Simulation summary

crystal	symmetry	theory	electrons per atom (filled shells, Ge 4p)	band centre from the Fermi level (filled shells, Ge 4p) [eV]
YIr3Ge2	P6/mmm	r²SCAN	2.8	-4.89